Simulation summary

r2SCAN+D4 run on cubic uranium nitride finished: cell volume V (8 atoms) = 117.3 Å³
r2SCAN run on KNaZn₂P₂ (space group P4mm) finished: unit-cell volume (6 atoms) = 126.8 Å³